Computed values

Y₂CF (P2/m, no. 10)
functional: DFT-r2SCAN
ρ × λ (worst axis): 299 ×10⁻¹⁶ Ω m²

Rh₄Ce₄Si₃ (C2/c, no. 15)
functional: DFT-r2SCAN
ρ × λ (worst axis): 51.2 ×10⁻¹⁶ Ω m²
transport spin polarization Pt: -59 %

Rh₅Mg₃Si₆ (Pmmn, no. 59)
functional: DFT-r2SCAN
ρ × λ (worst axis): 121 ×10⁻¹⁶ Ω m²

Ni₃MgCa₂As₄ (P-4m2, no. 115)
functional: DFT-r2SCAN
ρ × λ (worst axis): 46.6 ×10⁻¹⁶ Ω m²

Zn₂SrSi₂ (P4/nmm, no. 129)
functional: DFT-r2SCAN
ρ × λ (worst axis): 119 ×10⁻¹⁶ Ω m²

Sc₃Y (P-6m2, no. 187)
functional: DFT-r2SCAN
ρ × λ (worst axis): 23.1 ×10⁻¹⁶ Ω m²
transport spin polarization Pt: 30 %

SnPdMg₂ (Pmmn, no. 59)
functional: DFT-r2SCAN
ρ × λ (worst axis): 26.0 ×10⁻¹⁶ Ω m²

PtRhTa (Imm2, no. 44)
functional: DFT-r2SCAN
ρ × λ (worst axis): 15.5 ×10⁻¹⁶ Ω m²

AuNi₂MnN (P4/mmm, no. 123)
functional: DFT-r2SCAN
ρ × λ (worst axis): 35.2 ×10⁻¹⁶ Ω m²

Ba2In7Si (P-4m2)
functional: DFT-r2SCAN
ρ × λ (worst axis): 124 ×10⁻¹⁶ Ω m²

FeNb₆As₂ (P-62m, no. 189)
functional: DFT-r2SCAN
ρ × λ (worst axis): 20.0 ×10⁻¹⁶ Ω m²

Bi₂CoSc₆ (P-62m, no. 189)
functional: DFT-r2SCAN
ρ × λ (worst axis): 53.5 ×10⁻¹⁶ Ω m²
transport spin polarization Pt: 56 %

Rh₃HfSc₂ (Cmmm, no. 65)
functional: DFT-r2SCAN
ρ × λ (worst axis): 10.9 ×10⁻¹⁶ Ω m²

PtFeLi₄O₆ (C2, no. 5)
functional: r²SCAN+U
ρ × λ (worst axis): 71.3 ×10⁻¹⁶ Ω m²
transport spin polarization Pt: 100 %

IrRuCo₂ (I-4m2, no. 119)
functional: DFT-r2SCAN
ρ × λ (worst axis): 7.63 ×10⁻¹⁶ Ω m²
transport spin polarization Pt: -15 %

RuMg₂Y₂ (I4/mmm, no. 139)
functional: DFT-r2SCAN
ρ × λ (worst axis): 20.1 ×10⁻¹⁶ Ω m²

Ru₂CaBaSi₂ (P4mm, no. 99)
functional: DFT-r2SCAN
ρ × λ (worst axis): 30.0 ×10⁻¹⁶ Ω m²

Ba₃Ge₂Si₂ (C2/m, no. 12)
functional: DFT-r2SCAN
ρ × λ (worst axis): 113 ×10⁻¹⁶ Ω m²

AuBi₃Se₂ (P-3m1, no. 164)
functional: r²SCAN+rVV10
ρ × λ (worst axis): 86.9 ×10⁻¹⁶ Ω m²

Cu4Au4Al3 (I4/mmm)
functional: DFT-r2SCAN
ρ × λ (worst axis): 24.2 ×10⁻¹⁶ Ω m²

In₃Ho₅ (P6₃/mcm, no. 193)
functional: DFT-r2SCAN
ρ × λ (worst axis): 33.1 ×10⁻¹⁶ Ω m²

NbTi₃Zr (C2/m, no. 12)
functional: DFT-r2SCAN
ρ × λ (worst axis): 32.4 ×10⁻¹⁶ Ω m²

Mg2Pd4InSn (R-3m)
functional: DFT-r2SCAN
ρ × λ (worst axis): 14.3 ×10⁻¹⁶ Ω m²

SnCu₂Pd₃ (Cmmm, no. 65)
functional: DFT-r2SCAN
ρ × λ (worst axis): 17.2 ×10⁻¹⁶ Ω m²

PdRhY₂ (Pmc2₁, no. 26)
functional: DFT-r2SCAN
ρ × λ (worst axis): 22.1 ×10⁻¹⁶ Ω m²

Ga₂CuIrBa (P4/mmm, no. 123)
functional: DFT-r2SCAN
ρ × λ (worst axis): 37.9 ×10⁻¹⁶ Ω m²

ScRu4ZnGa2 (P4/mmm)
functional: DFT-r2SCAN
ρ × λ (worst axis): 10.8 ×10⁻¹⁶ Ω m²
transport spin polarization Pt: 6 %

Th₆C₃N₂H (C2/m, no. 12)
functional: DFT-r2SCAN
ρ × λ (worst axis): 20.7 ×10⁻¹⁶ Ω m²

Ga₃Pt₄YCa₂ (P-4m2, no. 115)
functional: DFT-r2SCAN
ρ × λ (worst axis): 30.7 ×10⁻¹⁶ Ω m²

In5Sb (Cmmm)
functional: DFT-r2SCAN
ρ × λ (worst axis): 15.0 ×10⁻¹⁶ Ω m²

ordered Sr₀.₅Ca₁.₅Pd (C2/m, no. 12)
functional: r²SCAN+rVV10
ρ × λ (worst axis): 32.4 ×10⁻¹⁶ Ω m²

UAs₂ (P4/nmm, no. 129)
functional: DFT-r2SCAN
ρ × λ (worst axis): 136 ×10⁻¹⁶ Ω m²